| Formula | Space group | Case | Functional | Remark | Result |
|---|---|---|---|---|---|
| MgPt2In | No. 25 | - | DFT-r2SCAN | - | width of the photon-energy range with hyperbolic dispersion 0.00 eV; mean interband ε″ (800–2500 nm) 21 |
| ilmenite-type CaSnO3(01-12)/4H SiC(0001)B, lattice match 2 | - | - | r2SCAN+rVV10 | - | ideal work of separation 2.28 J/m2; minimum distance across the interface d_min 1.58 angstrom; interfacial dipole shift -1.43 eV |
| CaCuAuP | P4/nmm | - | DFT-r2SCAN | - | density of states at the Fermi level with spin-orbit coupling 0.36 per eV per atom |
| Li4PdHfO6 | No. 5 | - | DFT-r2SCAN | - | NN Pd–O separation 2.01 angstrom; NN Li–O separation 2.02 angstrom; NN Hf–O separation 2.08 angstrom |
| Hf3RhCu2Al3 | No. 189 | - | DFT-r2SCAN | - | mean interband ε″ (800–2500 nm) 30 |
| PtSe2 | R-3m | - | r2SCAN+rVV10 | - | in-plane (ab) hole effective mass 1.4 m_0; effective mass of holes in the c direction 0.41 m_0 |
| crystalline Ti3ZrN4 in contact with a-ZrO2, interfacial oxygen 7 nm⁻² | - | - | DFT-r2SCAN | a learned potential made the glass; this method failed its lab check | Φ_m,eff 4.977 eV |
| RhPt5In2 | No. 55 | V(Pt)[0] (site 3 of 3), 32 atoms per supercell, pure elements as reference | PET-OMat-S (machine-learned potential) | - | E_f 1.07 eV |